r²SCAN predicts that Al$_{3}$Pt$_{2}$ in #164 has a highest mode slope of 4.0 cm-1/GPa, a highest mode Gruneisen parameter of 1.91, a least Gruneisen parameter of modes from 50 cm-1 of 1.56 and a bulk modulus of 169 GPa. r2SCAN with spin–orbit coupling gives TlCrTiCl6 in C2/c a spin magnetisation of 0.24 T. r²SCAN gives O$_{5}$ScTi$_{2}$ in #63 a density of 3.80 g/cm³ and a cohesive energy of 6.90 eV/atom. r²SCAN predicts that BaCaPt$_{2}$Zn$_{2}$ in #164 has an interband ε2 (3 eV) of 10 and an interband ε2 (5 eV) of 4.5. r²SCAN predicts that GaNiSc in #12 has a nearest neighbours (Ni–Ni) of 2.37 Å, a nearest neighbours (Ni–Ga) of 2.40 Å and a nearest neighbours (Sc–Ni) of 2.69 Å. r²SCAN gives GdO$_{8}$ScV$_{2}$ in #119 a site moments (Gd) of 6.85 μB. r²SCAN predicts that GeO$_{5}$PbTi in #15 (at 4 GPa) has a volume of 12.7 Å³ per atom. r²SCAN predicts that Co$_{2}$RuSc$_{8}$ in #12 has a quadrupole coupling size (Ru) of 61.3 MHz and a highest NQR line (Ru) of 17.1 MHz. r2SCAN shifted to the HSE06 gap gives PdCrSnO6 in P42nm a refractive index at 589 nm (across c) of 3.00 and a refractive index at 589 nm (along c) of 3.31. r2SCAN+rVV10 gives amorphous (Ta$_{2}$O$_{5}$)$_{0.653}$(SiO$_{2}$)$_{0.347}$ (remark: a learned potential made the glass) a density of 6.483 g/cm³, a Young's modulus of 90.563 GPa, a mean coordination of the cations of 5.257, a mean bond length of 1.897 Å and a formation energy of -3.000 eV/atom. r2SCAN with spin–orbit coupling predicts that Ca$_{2}$Cr$_{2}$O$_{7}$ in #12 has a magnetic anisotropy constant of 0.0077 MJ/m³ and a magnetic anisotropy energy of 0.0038 meV per magnetic atom. r²SCAN gives InIr$_{4}$Sb$_{12}$ in #204 an electrons per atom (filled shells, Ir 5d) of 8.1, a band centre from the Fermi level (filled shells, Ir 5d) of -3.69 eV, an electrons per atom (filled shells, In 5s) of 1.7, a band centre from the Fermi level (filled shells, In 5s) of -4.61 eV, an electrons per atom (filled shells, In 5p) of 1.3 and an electrons per atom (filled shells, Sb 5s) of 1.7.